First-principles data

r2SCAN meta-GGA predicts that tetragonal CrRh2Pt intermetallic in P4/mmm, no. 123 has an incompressibility of 233 GPa.

r2SCAN meta-GGA predicts that monoclinic Sr2Co2Ge2N in C2/m, no. 12 has an incompressibility of 62 GPa.

DFT (PBEsol) gives ZrNi2B2 in I4/mmm an incompressibility of 250 GPa.

PET-OMat-S+D3(BJ) (machine-learned potential) predicts that trigonal ordered Mg0.25Hg0.125Zn0.625S in P3m1, no. 156 has an incompressibility of 68 GPa.